MoMn$_{3}$B$_{4}$ (011) surface in Pm
functional: r²SCAN
surface energy: 2.85 J/m2

Mg$_{7}$Ga$_{2}$Al$_{2}$ in C2/m
functional: r²SCAN
resistivity times mean free path along worst axis: 15.1 ×10⁻¹⁶ Ω m²